Calculated properties

KGeO2H in Cmcm
functional: r2SCAN meta-GGA
cell volume V: 455.9 Å³
number of atoms in the cell: 20

TaIr in Pmma
functional: r2SCAN meta-GGA
cell volume V (4 atoms): 63.80 Å³

In5Sn3 in Pmma
functional: r2SCAN meta-GGA
cell volume V (16 atoms): 493.3 Å³
volume per atom: 30.83 Å³

ZrWC2 in P-6m2
functional: DFT (PBE)
cell volume V (4 atoms): 45.97 Å³

La₅Ag₄Cu in P4/mmm, tetragonal
functional: MACE-MPA-0 (machine-learned potential)
cell volume V: 273.7 Å³
number of atoms in the cell: 10

MgRh₅ in Cmmm, orthorhombic
functional: r2SCAN meta-GGA
cell volume V: 169.0 Å³
number of atoms in the cell: 12

TaMo7 in Im-3m
functional: r2SCAN meta-GGA
cell volume V (Z = 2): 254.1 Å³
volume per atom: 15.88 Å³

In₄AlP₅ in R3m, rhombohedral
functional: HISS
cell volume V (hexagonal axes, 30 atoms): 725.1 Å³

CdHgSe₂ in I4̄2d, tetragonal
functional: DFT (PBEsol)
cell volume V: 458.0 Å³
number of formula units Z: 4
volume per atom: 28.63 Å³

Li₁₅Si₄ in I4̄3d, cubic
functional: r2SCAN meta-GGA
cell volume V (76 atoms): 1199 Å³

VRhGa in I4mm
functional: MACE-MPA-0 (machine-learned potential)
cell volume V (6 atoms): 84.07 Å³

Fr₂PuO₂Br₄ in P2₁/c, monoclinic
functional: r²SCAN+U
cell volume V (18 atoms): 644.4 Å³

Mg₆SSe₅ in P31m, trigonal
functional: PBEsol+D3(BJ)
cell volume V: 303.1 Å³
number of atoms in the cell: 12

Zn₈S₆TeSe in Pm, monoclinic
functional: r2SCAN meta-GGA
cell volume V: 335.6 Å³
number of formula units Z: 1

Na₃NiF₆ in P2₁/m, monoclinic
functional: r²SCAN+U
cell volume V (Z = 2): 239.8 Å³
volume per atom: 11.99 Å³

ZrNiGe in Pnma, orthorhombic
functional: DFT (PBE)
cell volume V: 189.6 Å³
number of formula units Z: 4

UNF₃ in R3̄c, rhombohedral
functional: r²SCAN+rVV10
cell volume V (hexagonal axes, 30 atoms): 356.4 Å³

MnN₄H₈Cl₂ in C2/m, monoclinic
functional: r²SCAN+rVV10
cell volume V (30 atoms): 288.6 Å³

Sc4Co2Au in R-3m
functional: PET-OMat-S (machine-learned potential)
cell volume V (hexagonal axes, 21 atoms): 384.4 Å³
volume per atom: 18.31 Å³

zinc-blende BeS in F-43m
functional: DFT (PBE)
cell volume V (Z = 4): 116.3 Å³
volume per atom: 14.54 Å³

Co₅Ni₂ in C2/m, monoclinic
functional: r2SCAN meta-GGA
cell volume V (Z = 2): 149.2 Å³

Lu2Se3 in P-3m1
functional: r²SCAN+SOC
cell volume V (Z = 1): 139.9 Å³

LaRhO3 in Pnma
functional: r²SCAN+rVV10
cell volume V (20 atoms): 248.2 Å³
volume per atom: 12.41 Å³

Zn₂Mo₃O₈ in P6₃mc, hexagonal
functional: SCAN
cell volume V: 283.9 Å³
number of formula units Z: 2